First-principles data

When the cubic BaO(100)/zinc-blende AlSb(100) interface is calculated with r2SCAN+rVV10 with HSE06 band edges, the valence offset (film less substrate) is -2.51 eV and the conduction offset (film less substrate) is -0.838 eV.